Simulation summary

- Pt2B (P63/mmc, hexagonal), substitutional Cl on the B site, 1 of 8 replaced: MS-PBEl (remark: doubtful: it includes the strain energy of another functional's geometry) substitution energy 4.7 eV
- CsKSn2Sb2 (P3m1, trigonal): r²SCAN+rVV10 mean Bader basin volume (Cs) 40.7 Å³, mean Bader basin volume (K) 23.8 Å³, mean Bader basin volume (Sn) 39.2 Å³, mean Bader basin volume (Sb) 43.5 Å³
- Li2Ni3Zn4 (P-3m1, trigonal): r²SCAN density 7.03 g/cm³, energy above competing phases 40 meV/atom, cohesive energy 2.74 eV/atom, states at Fermi level 0.43 per eV per atom
- Ba2Pt3AuBi4 (P-4m2): r²SCAN+rVV10 states at the Fermi level per eV per atom of its element (Ba 5d) 0.39, states at the Fermi level per eV per atom of its element (Pt 5d) 0.35, states at the Fermi level per eV per atom of its element (Au 5d) 0.11, states at the Fermi level per eV per atom of its element (Bi 6s) 0.049, states at the Fermi level per eV per atom of its element (Bi 6p) 0.50
- rhombohedral NaErS2 (10-14) deposited on cubic Ge (110), lattice match 2: r²SCAN+rVV10 with HSE06 band edges (remark: 4f levels left out) valence offset (film less substrate) -2.10 eV, conduction offset (film less substrate) 0.372 eV
- Sr3Zn4In2 (C2/m, monoclinic): r²SCAN bulk modulus 39 GPa
- Tl2TeI6 (P21/c, monoclinic): r²SCAN+rVV10 shifted to the HSE06 gap computed onset above band gap 0.14 eV, onset of direct absorption at 10 per μm 2.40 eV, direct absorption at 589 nm 0.00 per μm, efficiency of an ideal solar cell 0.5 μm thick by direct absorption 17.3 %
- Co2Pd14S7 (Fmm2, orthorhombic): r²SCAN formation energy -0.3 eV per atom
- Y12Co6Zn (Im-3, cubic): r²SCAN mean field temperature 379 K, Curie Weiss temperature 379 K, magnon bandwidth 314 meV
- BiSc3O6 (P212121, orthorhombic): r²SCAN+rVV10 volume 13 Å³ per atom
- Sr3MgGe2O8 (P-3m1): r²SCAN energy above hull 19 meV/atom, cohesive energy 5.37 eV/atom, density 4.91 g/cm³
- Mo6Ni7 (R-3m, rhombohedral), uniaxial [1-100] strain of +2%: r²SCAN computed band gap 0.0 eV
- Ca2NbWO6 (P21/c, monoclinic), for T = 600 K: r²SCAN+U lattice thermal conductivity within one 100 nm grain (a) 2.5 W/(m K), lattice thermal conductivity within one 100 nm grain (b) 2.5 W/(m K), lattice thermal conductivity within one 100 nm grain (c) 2.4 W/(m K)
- Ca6Te5 (C2/m, monoclinic): r²SCAN+rVV10 energy above hull 68 meV/atom, cohesive energy 4.03 eV/atom, density 3.93 g/cm³, formation energy with spin-orbit coupling -1.675 eV/atom
- Ag2MnAlS4 (I-4, tetragonal): r²SCAN elastic constant (C16) -0.8 GPa
- SrCaCl4 (P4/nmm), 2 + 2 superlattice: CAM-B3LYP computed band gap 9.5 eV
- Ba2Au6Si3 (P-62m, hexagonal): r²SCAN shear modulus 20.9 GPa, Young's modulus 57.6 GPa, Poisson ratio 0.37, density 10.5 g/cm³, hydrostatic bulk modulus 75.8 GPa, universal anisotropy index 1.8
- Zr4AgZn(110) (P4/mmm, tetragonal), film 4.6 angstroms in thickness: r²SCAN+D3(BJ)-ATM work function 4.0 eV
- La4HfZrO10 (Amm2, orthorhombic): PBEsol onset of strong absorption (10 per μm) 4.769 eV, reflectance at 589 nm 13.17 %, refractive index at 589 nm 2.139, extinction coefficient at 589 nm 0.000, refractive index at 193 nm 2.291, extinction coefficient at 193 nm 1.208
- Li8WSe3O16 (P2): PET-OMat-S (machine-learned potential) volume 10 Å³ per atom
- BaNb4O10 (P1, triclinic): Boltzmann equation in r²SCAN share of the lattice thermal conductivity that is tunnelling between modes in r2SCAN at 300 K 10.57 %, mean width of the phonons, as a share of their frequency, in r2SCAN at 300 K 2.0 %
- C10H9ClO2 (P-1): r²SCAN+rVV10 elastic constant (C45) -1.4 GPa, elastic constant (C46) 4.0 GPa, elastic constant (C56) -5.9 GPa
- cubic Al (100)/orthorhombic Cs2S3 (110): r²SCAN+rVV10 with HSE06 band edges (remark: this method failed a lab check: a barrier's change between two metals on one substrate) electron barrier 1.87 eV, hole barrier 0.547 eV
- CsNa2PS4 (I-42m, tetragonal): r²SCAN+rVV10 nearest neighbours (P–S) 2.05 Å, nearest neighbours (Na–S) 2.80 Å, nearest neighbours (Cs–S) 3.49 Å
- C18H26MgN8O10S2 (P-1, triclinic): r²SCAN+rVV10 hole mass (at 25° from [101]) 34 m_e
- NbB2(001) (C2/m, monoclinic): r²SCAN surface energy 1.4 J/m²
- GaSBr (Pmn21, orthorhombic): HSE06 computed least direct gap 3.36 eV, computed band gap with spin-orbit coupling 3.30 eV
- LaNiB3O7 (Cmme, orthorhombic): r²SCAN+U mean spins with what they induce (Ni) 2 μB
- SrCaPtZn (F-43m, cubic): PBEsol formation energy -0.4 eV per atom
- BaEu2V2O8 (R-3m, rhombohedral): r²SCAN energy above hull 18 meV/atom, cohesive energy 6.07 eV/atom, density 6.05 g/cm³
- In2Ga2Sn (C2/m, monoclinic): r²SCAN interband ε2 (0.5 eV) 155, interband ε2 (0.75 eV) 99, interband ε2 (1 eV) 67, interband ε2 (1.25 eV) 56, interband ε2 (1.5 eV) 39, interband ε2 (2 eV) 22
- ZnIrF6 (R-3, rhombohedral): r²SCAN+D3(BJ) volume 12 Å³ per atom